PET-OMat-S (machine-learned potential) run on orthorhombic Ca3YLu2Ni6 (Cmmm, #65) finished: cell volume V = 464.9 Å³, number of formula units Z = 2, volume per atom = 19.37 Å³
PBEsol run on trigonal TiMoGe (P3m1, #156) finished: cell volume V = 48.43 Å³, number of atoms in the cell = 3
r2SCAN run on orthorhombic In5AlP6 (Pmm2, #25) finished: cell volume V = 297.0 Å³, number of formula units Z = 1, volume per atom = 24.75 Å³
PBE run on cubic GeSi2N4 (Fd-3m, #227) finished: cell volume V (Z = 8) = 503.4 Å³
r²SCAN+rVV10 run on orthorhombic CdAsP (Pna2_1, #33) finished: cell volume V = 299.0 Å³, number of atoms in the cell = 12
r²SCAN+U+rVV10 run on monoclinic Ni5(TeO3)4Cl2 (C2/c, #15) finished: cell volume V (92 atoms) = 1342 Å³
TM run on CdSiN2 (I-4m2) finished: cell volume V = 152.0 Å³, number of formula units Z = 2, volume per atom = 19.00 Å³
PBEsol run on rhombohedral Cd2SSe (R3m, #160) finished: cell volume V (hexagonal axes) = 315.1 Å³, number of formula units Z = 3